First-principles data

tetragonal CaAg4Zn2 [I4/mmm] was studied in DFT-r2SCAN, where its nearest neighbours (Zn–Zn) equals 2.64 Å, its nearest neighbours (Ag–Ag) equals 2.76 Å and its nearest neighbours (Ca–Ag) equals 2.99 Å.
Within r2SCAN+rVV10, amorphous Sb21Se79 is found to have a harmonic heat capacity (500 K) of 0.279 J/(g K) and a harmonic heat capacity (600 K) of 0.281 J/(g K).
Within r2SCAN+rVV10, Sr4Se3 [R-3m] is found to have a permittivity at 633 nm (ε1) of 4.4 and a permittivity at 633 nm (ε2) of 1.8.
the orthorhombic Rb3AuPb4 (010) surface [Pmmn] (terminated by half a layer of Rb over Pb, from the bulk band edges) was studied in DFT-HSE06 (remark: The ionisation energy lies outside the usual range, so it may be wrong), where its surface electron affinity equals 0.96 eV.
Within DFT-r2SCAN, tetragonal CuHg2BS4 [I-4] (+0.75% uniaxial strain along [100]) is found to have a lowest optical phonon at the zone centre (negative if imaginary) of 34.54 cm⁻¹.
Within r2SCAN with HSE06 band edges, Ni on Sn's site in Mg2SnGeN4 [Pmn21] (in equilibrium with the phases into which the crystal would decompose) is found to have a formation energy with Fermi level at valence band top (charge +2) of 2.58 eV, a formation energy with Fermi level at valence band top (charge +1) of 2.90 eV, a formation energy with Fermi level at valence band top (charge 0) of 3.55 eV, a formation energy with Fermi level at valence band top (charge -1) of 5.00 eV and a formation energy with Fermi level at valence band top (charge -2) of 8.02 eV.
Within r2SCAN+rVV10 with HSE06 band edges, monolayer InSe on As(01-12) (remark: this method failed a lab check: a barrier's change between two contacts, against spectra) is found to have an electron barrier of 0.406 eV and a hole barrier of 2.006 eV.
Within DFT-r2SCAN, AlSbO4 [Cmmm] (at 600 K) is found to have a median speed (heat carriers along the best direction) of 4.2 km/s and a median lifetime (heat carriers along the best direction) of 3.5 ps.
the orthorhombic Rb2Se5 (101) surface [P212121] (terminated by Se over Se, Se and RbSe, from the bulk band edges) was studied in DFT-HSE06, where its surface electron affinity equals 3.36 eV.
Within DFT-r2SCAN, Ca3Ta3VN8 [R-3m] is found to have a states at the Fermi level per eV per atom of its element (Ca 3d) of 0.16, a states at the Fermi level per eV per atom of its element (Ta 5d) of 0.35, a states at the Fermi level per eV per atom of its element (V 3d) of 1.91 and a states at the Fermi level per eV per atom of its element (N 2p) of 0.096.
monoclinic Li8TeSe3O16 [P2] was studied in DFT (LDA), where its mean electron mass equals 0.79 electron masses.
SrLaCuRuO6 [Pc] was studied in r2SCAN+U, where its electrons per atom (filled shells, La 5d) equals 1.1, its band centre from the valence band top (filled shells, La 5d) equals -3.23 eV, its electrons per atom (filled shells, La 4f) equals 0.2, its band centre from the valence band top (filled shells, La 4f) equals -2.23 eV, its electrons per atom (filled shells, Cu 3d) equals 9.1 and its band centre from the valence band top (filled shells, Cu 3d) equals -3.84 eV.